Compound	Space group	Functional	Volume of the conventional unit cell [Å³]	Number of formula units Z
monoclinic Mg3Cd2O5	C2/m, monoclinic	r2SCAN+D3(BJ)-ATM	215.9	2